With r²SCAN+rVV10 with HSE06 band edges, we obtain for 4H silicon carbide (11-20) on a thallium tetrafluoroaluminate (001) (P4/mmm) substrate an Ev(film) - Ev(substrate) of 1.12 eV and an Ec(film) - Ec(substrate) of -1.00 eV. Calculations on C14H16N14Zn (C2/m, monoclinic) with r²SCAN+rVV10 yield a me* of 2.20 m₀. Calculations on Nb3Re2Sn2 (I4/mmm, tetragonal) with r2SCAN meta-GGA yield a formation energy from the elements of -0.1 eV/atom. With HSE06 hybrid DFT, we obtain for sodium tetrachlorocobaltate (Pnma, orthorhombic) a maximum absolute local magnetic moment on Co (atomic-sphere integration) of 2.60 Bohr magnetons. Calculations on Tm2O2S (P-3m1) with r2SCAN meta-GGA yield an effective mass of holes in the a–b plane of 0.72 m₀ and an effective hole mass along the crystallographic c axis of 6.3 m₀. With DFT (PBEsol), we obtain for Cs2AuCl (Cmcm, orthorhombic) a reciprocal of the direction-averaged inverse hole effective mass of 0.413 m₀, a Voigt–Reuss–Hill shear modulus of 6.37 GPa, a Young's modulus (Voigt–Reuss–Hill average) of 16.44 GPa, an isotropic Poisson ratio (VRH) of 0.291 and a polycrystalline longitudinal elastic wave velocity vl of 2.044 km/s. Calculations on SnMgSe2 (P63mc, hexagonal) with HSE06 hybrid DFT yield a computed lowest direct bandgap of 2.060 eV. Calculations on IrPd5Al6 (Immm, orthorhombic) with r2SCAN meta-GGA yield an absorptive part of the interband relative permittivity at 0.5 eV of 123, an absorptive part of the interband relative permittivity at 0.75 eV of 46, an absorptive part of the interband relative permittivity at 1 eV of 21, an absorptive part of the interband relative permittivity at 1.25 eV of 9.7, an absorptive part of the interband relative permittivity at 1.5 eV of 5.1 and an absorptive part of the interband relative permittivity at 2 eV of 3.5. Calculations on α-bismuth selenide with HSE06+SOC yield a me* of 0.09 m₀. Experimentally, it has an electron mass of 0.16 m_e (density-of-states, from transport, extrapolated to band edge). With r2SCAN meta-GGA, we obtain for Ga5As2PS3 (Pmm2, orthorhombic) an electron density-of-states effective mass of 0.21 m₀, a conduction band effective density of states Nc at room temperature of 2.4e+18 per cm³, a splitting between the lowest and second-lowest conduction bands of 0.60 eV, an effective hole mass of 0.45 m₀, a DOS effective mass m*_DOS (holes) of 1.3 m₀ and an effective density of states for holes at room temperature of 3.7e+19 per cm³. Calculations on Na2NdAcTe4 (P2/m, monoclinic) with r²SCAN+rVV10 (remark: 4f levels left out) yield a formation energy relative to the convex hull of 7 meV per atom, a density ρ of 5.56 g/cc and an energy of formation including the spin-orbit interaction of -1.590 eV/atom. Calculations on Ba2YAlO5 (P21/c, monoclinic) (at T = 600 K) with r2SCAN meta-GGA yield a 50% thermal conductivity accumulation frequency at 100 nm grain size of 49 cm⁻¹ and a 90% thermal conductivity accumulation frequency at 100 nm grain size of 420 cm⁻¹.